Crystal & Symmetry & Method & Result \\
\hline
Sr2In2Bi2P & C2/m & r2SCAN+rVV10 & quadrupole coupling size (In) 85.5 MHz; highest NQR line (In) 14.2 MHz; field gradient Vzz (Bi) -77.0 ×10²¹ V/m²; field gradient's asymmetry (Bi) 0.16; quadrupole coupling size (Bi) 786 MHz; highest NQR line (Bi) 131 MHz \\
BiSr & P4/mmm, #123 & r2SCAN+rVV10 & quadrupole coupling size (Bi) 786 MHz; highest NQR line (Bi) 131 MHz \\
Cl₆InLi₂Na & R3, #146 & r2SCAN & quadrupole coupling size (In) 1.73 MHz; highest NQR line (In) 0.288 MHz \\
monoclinic Berthollet's salt & - & r2SCAN & quadrupole coupling size (Cl) 55.5 MHz; highest NQR line (Cl) 27.7 MHz \\
CaCu9Al4 & I4/mcm & r2SCAN & quadrupole coupling size (Al) 5.37 MHz; highest NQR line (Al) 1.60 MHz \\
GeMg₂Ni & P6₃/mmc, #194 & r2SCAN & quadrupole coupling size (Ni) 16.3 MHz; highest NQR line (Ni) 8.15 MHz; field gradient Vzz (Ge) 15.9 ×10²¹ V/m²; field gradient's asymmetry (Ge) 0.00; quadrupole coupling size (Ge) 75.3 MHz; highest NQR line (Ge) 12.6 MHz \\
Ga₂MgS₂Se₂ & R3̄m, #166 & r2SCAN+rVV10 & quadrupole coupling size (S) 20.7 MHz; highest NQR line (S) 10.3 MHz \\
F₆GaInV & P312, #149 & r2SCAN+U & quadrupole coupling size (Ga) 5.33 MHz; highest NQR line (Ga) 2.66 MHz; field gradient Vzz (V) 1.30 ×10²¹ V/m²; field gradient's asymmetry (V) 0.00; quadrupole coupling size (V) 1.64 MHz; highest NQR line (V) 0.351 MHz \\
CaF₁₁Hf₂ & Ibam, #72 & r2SCAN & quadrupole coupling size (Hf) 1505 MHz; highest NQR line (Hf) 303 MHz \\
CaHfMg₁₄ & P4/mmm, #123 & r2SCAN & quadrupole coupling size (Hf) 281 MHz; highest NQR line (Hf) 60.2 MHz \\
CCoGa₂Ta₃ & Fd3̄m, #227 & r2SCAN & quadrupole coupling size (Co) 49.6 MHz; highest NQR line (Co) 10.6 MHz; field gradient Vzz (Ga) 3.03 ×10²¹ V/m²; field gradient's asymmetry (Ga) 0.00; quadrupole coupling size (Ga) 12.5 MHz; highest NQR line (Ga) 6.26 MHz \\
CoAs2O6 & P-31m & r2SCAN+U & quadrupole coupling size (As) 15.5 MHz; highest NQR line (As) 7.77 MHz; field gradient Vzz (O) -13.2 ×10²¹ V/m²; field gradient's asymmetry (O) 0.49; quadrupole coupling size (O) 8.20 MHz; highest NQR line (O) 2.36 MHz \\
BaGa₂S₂Se₂ & Cccm, #66 & r2SCAN+rVV10 & quadrupole coupling size (Ga) 9.18 MHz; highest NQR line (Ga) 5.06 MHz; field gradient Vzz (Se) -21.7 ×10²¹ V/m²; field gradient's asymmetry (Se) 0.50; field gradient Vzz (S) -9.45 ×10²¹ V/m²; field gradient's asymmetry (S) 0.44 \\
CaO₄PdSc & C2/c, #15 & r2SCAN & quadrupole coupling size (Sc) 17.1 MHz; highest NQR line (Sc) 3.44 MHz \\
Bi₂NiOsZr₂ & I4̄2d, #122 & r2SCAN & quadrupole coupling size (Ni) 1.13 MHz; highest NQR line (Ni) 0.563 MHz; field gradient Vzz (Bi) 5.06 ×10²¹ V/m²; field gradient's asymmetry (Bi) 0.81; quadrupole coupling size (Bi) 51.6 MHz; highest NQR line (Bi) 8.12 MHz \\
BiO₆VZn₂ & P1̄, #2 & r2SCAN & quadrupole coupling size (V) 1.45 MHz; highest NQR line (V) 0.281 MHz \\
AlMoO₆V & P4₂nm, #102 & r2SCAN+U & quadrupole coupling size (V) 6.75 MHz; highest NQR line (V) 1.45 MHz; field gradient Vzz (Mo) -4.29 ×10²¹ V/m²; field gradient's asymmetry (Mo) 0.99; quadrupole coupling size (Mo) 2.28 MHz; highest NQR line (Mo) 0.604 MHz \\
Au₆Hf₂Zr & C2/m, #12 & r2SCAN & quadrupole coupling size (Zr) 7.94 MHz; highest NQR line (Zr) 2.33 MHz \\
Al₂CuTi & P4/mmm, #123 & r2SCAN & quadrupole coupling size (Cu) 2.55 MHz; highest NQR line (Cu) 1.27 MHz; field gradient Vzz (Al) -0.70 ×10²¹ V/m²; field gradient's asymmetry (Al) 0.00; quadrupole coupling size (Al) 2.47 MHz; highest NQR line (Al) 0.742 MHz \\
Ti2PdZn & I4/mmm & r2SCAN & quadrupole coupling size (Pd) 122 MHz; highest NQR line (Pd) 36.5 MHz; field gradient Vzz (Zn) -4.21 ×10²¹ V/m²; field gradient's asymmetry (Zn) 0.00; quadrupole coupling size (Zn) 12.4 MHz; highest NQR line (Zn) 3.73 MHz \\
BeNi₂Sc₂ & C2/c, #15 & r2SCAN & quadrupole coupling size (Ni) 20.3 MHz; highest NQR line (Ni) 11.2 MHz; field gradient Vzz (Be) -0.26 ×10²¹ V/m²; field gradient's asymmetry (Be) 0.46; quadrupole coupling size (Be) 0.335 MHz; highest NQR line (Be) 0.173 MHz \\
Nb₃RuV & C2/m, #12 & r2SCAN & quadrupole coupling size (Ru) 42.3 MHz; highest NQR line (Ru) 11.8 MHz \\
CoGaO3 & R-3 & r2SCAN+U & quadrupole coupling size (Ga) 14.6 MHz; highest NQR line (Ga) 7.28 MHz; field gradient Vzz (O) -6.37 ×10²¹ V/m²; field gradient's asymmetry (O) 0.31; quadrupole coupling size (O) 3.94 MHz; highest NQR line (O) 1.16 MHz \\
LaNiAl3 & I4mm & r2SCAN & quadrupole coupling size (Ni) 5.63 MHz; highest NQR line (Ni) 2.82 MHz \\